Compound	Symmetry	Theory	net spin moment [μB/atom]
Cr3P	I-4	DFT-r2SCAN	0.00